First-principles data

Crystal	Space group	Case	Functional	Result
rhombohedral Ba$_2$CaPt$_7$Al$_2$	R$\bar{3}$m	-	r2SCAN meta-GGA	density of states at the Fermi energy including spin-orbit interaction 0.36 per eV per atom
CsFeMo2O8	P-3	-	r2SCAN+U	electric field gradient V$_{zz}$ at Mo 2.90 ×10²¹ V/m²; η of the EFG at Mo 0.01; abs(C$_Q$) for Mo 1.54 MHz; frequency of the uppermost Mo NQR line 0.463 MHz
tetragonal CaCuSF	P4/nmm	vacant S site (Vac$_{\mathrm{S}}$)	HSE06 hybrid DFT	ε(-/2-) − E$_v$ 2.83 eV; E$_c$ − ε(-/2-) 0.06 eV
orthorhombic TaIr$_2$Zn	Pmmm	-	r2SCAN meta-GGA	real permittivity ε′ at 633 nm 9.5; Im(ε) at 633 nm 22
tetragonal TaPd$_9$Ga$_2$	P4/mmm	-	r2SCAN meta-GGA	formation energy from the elements -0.51 eV/atom
trigonal Ti$_2$Sn$_3$S$_7$Se$_3$	P3m1	-	PET-OMAD-S+D3(BJ) (machine-learned potential)	C$_{44}$ 18.10 GPa; ν$_{VRH}$ 0.243
antiperovskite Ni$_3$CdN	-	(110) slab, terminated by half a layer of Ni, with NiCdN beneath	r2SCAN meta-GGA	work function 4.60 eV
hexagonal Sc$_2$O$_2$S (scandium oxysulfide)	P6$_3$/mmc	temperature: 300, grain: 20	HSE06 hybrid DFT	largest eigenvalue of the κ$_l$ tensor at room temperature (HSE06 + BTE) 16.32 W/(m·K); mean phonon thermal conductivity κ$_{ph}$ at room temperature for isotopically pure material (Boltzmann transport, HSE06) 14.73 W/(m·K); Γ$_{4ph}$/Γ$_{total}$ of heat-carrying modes (300 K, BTE, HSE06) 4.5 %; Λ$_{50}$ at room temperature (phonon BTE, HSE06) 18.8 nm; lattice thermal conductivity along the a axis at room temperature from the Boltzmann transport equation with HSE06 16.32 W/(m·K); BTE-calculated LTC along the b axis at room temperature using HSE06 16.32 W/(m·K)
rhombohedral Nb$_3$Fe$_8$Zn	R3m	-	r2SCAN meta-GGA	worst-axis ρ$_{0λ}$ 20.1 ×10⁻¹⁶ Ω m²; spin polarisation of the current 3 %
trigonal AgScSe$_2$(10$\bar{1}$0) on trigonal La$_2$O$_3$(0001), lattice match 2	-	-	r2SCAN+rVV10	ideal work of separation 1.38 J/m^2; shortest interfacial contact distance 1.96 angstrom; interface dipole potential 1.59 eV
Na3Bi2NpS6	C2/m	-	r2SCAN meta-GGA	number of 6s electrons per bismuth atom in filled states 2.0; occupied Bi 6s band centre relative to the VBM -10.79 eV; number of 6p electrons per bismuth atom in filled states 2.1; number of 6d electrons per neptunium atom in filled states 1.9; number of 5f electrons per neptunium atom in filled states 4.2; occupied Np 5f band centre relative to the VBM -0.32 eV
Sc2ZrRh3	P4/mmm	-	r2SCAN meta-GGA	absorption cross section per unit volume of a small sphere in water from 400 to 700 nm 19 μm²/μm³; absorption cross section per unit volume of a small sphere in water from 700 to 1350 nm 7.2 μm²/μm³
hexagonal NbPd$_3$	P6$_3$/mmc	-	r2SCAN meta-GGA	real permittivity ε′ at 633 nm 7.4; Im(ε) at 633 nm 46
tetragonal YV$_2$Ru$_2$	I4/mmm	-	r2SCAN meta-GGA	electric field gradient V$_{zz}$ at Ru -9.78 ×10²¹ V/m²; η of the EFG at Ru 0.00; abs(C$_Q$) for Ru 109 MHz; frequency of the uppermost Ru NQR line 32.6 MHz
orthorhombic Sc$_4$Co$_3$Ir	Pmmm	-	r2SCAN meta-GGA	scandium 3d density of states at the Fermi energy per eV per scandium atom 0.20; cobalt 3d density of states at the Fermi energy per eV per cobalt atom 0.13; iridium 5d density of states at the Fermi energy per eV per iridium atom 0.064
monoclinic RbVP$_2$O$_7$ (rubidium vanadium(III) diphosphate)	P2$_1$/c	-	r2SCAN+U	K/μ 1.43; longitudinal sound velocity v$_L$ 5.86 km/s; transverse wave speed c$_T$ 3.52 km/s; v$_m$ 3.90 km/s; T$_{Debye}$ 485 K; minimum phonon thermal conductivity 1.3 W/(m·K)
Zr2FePdBi2	I-42d	-	r2SCAN meta-GGA	NLO coefficient d$_{powder}$ 97.2 pm/V; max. d$_{SHG}$ (all polarizations parallel) 133 pm/V; Miller coefficient 0.013 pm/V
Ba2NdSbO6	R-3	interstitial H, in the growth that favours it most	r2SCAN with HSE06 band edges	formation energy (charge +1, Fermi level at VBM) -1.56 eV; formation energy (charge 0, Fermi level at VBM) 3.29 eV; formation energy (charge -1, Fermi level at VBM) 6.32 eV
monoclinic Ti$_4$SeS$_3$Te$_4$	Cm	-	rev-vdW-DF2	density of states within about 0.4 eV of the Fermi energy 0.449 states/eV per atom
Y2Cu3AgAl4	P-4m2	-	r2SCAN meta-GGA	free-carrier plasma frequency 5.69 eV; Fermi velocity v$_F$ (rms) 7.00 ×10⁵ m/s; ρλ 11.1 ×10⁻¹⁶ Ω m²; minimum plasma energy ħω_p 5.04 eV; maximum plasma frequency 5.99 eV; best-axis ρλ 9.83 ×10⁻¹⁶ Ω m²
Nb2MoCu	P4/mmm	-	r2SCAN meta-GGA	computed band gap E$_g$ 0.00 eV
tetragonal Sc$_6$MgSn	P4/mmm	-	r2SCAN meta-GGA	number of 3d electrons per scandium atom in filled states 1.9; centroid of the occupied Sc 3d PDOS (E$_F$ = 0) -1.03 eV; number of 5s electrons per tin atom in filled states 1.4; centroid of the occupied Sn 5s PDOS (E$_F$ = 0) -7.95 eV; number of 5p electrons per tin atom in filled states 3.5; centroid of the occupied Sn 5p PDOS (E$_F$ = 0) -2.66 eV
Ni3CuGa2	P4/mmm	-	r2SCAN meta-GGA	number of 4p electrons per gallium atom in filled states 2.5; centroid of the occupied Ga 4p PDOS (E$_F$ = 0) -4.70 eV
monoclinic CuZn(SO$_4$)$_2$	P2$_1$/c	-	r2SCAN+U	abs(C$_Q$) for Zn 10.8 MHz; frequency of the uppermost Zn NQR line 3.06 MHz; electric field gradient V$_{zz}$ at S -1.71 ×10²¹ V/m²; η of the EFG at S 0.71; abs(C$_Q$) for S 2.87 MHz; frequency of the uppermost S NQR line 1.55 MHz
tetragonal Ni$_7$SbP$_2$	I4/mmm	121Sb Mössbauer spectroscopy	r2SCAN meta-GGA	Sb IS vs. InSb 3.43 mm/s; Sb quadrupole coupling constant -0.33 mm/s; electric field gradient V$_{zz}$ at Sb 0.74 ×10²¹ V/m²; η of the EFG at Sb 0.00
tetragonal Sr$_2$MnTeO$_6$	I4/m	-	r2SCAN+U	abs(C$_Q$) for Mn 5.86 MHz; frequency of the uppermost Mn NQR line 1.76 MHz; electric field gradient V$_{zz}$ at Te 0.88 ×10²¹ V/m²; η of the EFG at Te 0.00
tetragonal MgC$_2$ (magnesium acetylide)	P4$_2$/mnm	+0.8% biaxial strain in the (110) plane	r2SCAN meta-GGA	lowest zone-center optical phonon frequency (negative if imaginary) -120.3 1/cm; direction-averaged optical dielectric constant 3.883; long-wavelength index of refraction (isotropic average) 1.970
Y2MnO4(AsO4)	I-4m2	-	HSE06 hybrid DFT	computed smallest direct gap 3.31 eV
hexagonal FeNi$_3$	P6$_3$/mmc	(30$\bar{3}$1) slab	r2SCAN meta-GGA	E$_{surf}$ 2.45 J/m^2
monoclinic HfVO$_4$	C2/m	-	r2SCAN+U shifted to the HSE06 gap	direct absorption onset at α = 1 μm⁻¹ 3.12 eV; computed energy difference ΔE (absorption onset minus band gap) 0.09 eV; direct absorption onset at α = 10 μm⁻¹ 5.24 eV; direct contribution to the absorption coefficient at 589 nm 0.00 per μm; theoretical maximum power conversion efficiency of a 0.5 μm thick solar cell from direct absorption 3.2 %
rhombohedral In$_5$NP$_2$As$_2$	R3m	at 4 GPa	r2SCAN meta-GGA	lowest zone-center optical phonon frequency (negative if imaginary) 29.39 1/cm
tetragonal CsIF$_8$	P4/nmm	-	r2SCAN meta-GGA	average atomic basin volume of cesium from Bader analysis 34.6 Å³; average atomic basin volume of iodine from Bader analysis 7.5 Å³; average atomic basin volume of fluorine from Bader analysis 14.5 Å³